Calculated properties

N8 Si6 Sr1 [Imm2] was studied in r²SCAN, where its Froehlich coupling parameter of the electron polaron equals 3.76, its electron polaron binding energy equals 212 meV, its Fröhlich α (holes) equals 3.73, its binding energy E_pol of a hole polaron equals 210 meV, its hole polaron effective mass equals 4.8 m₀ and its ⟨ħω_LO⟩ equals 53 meV.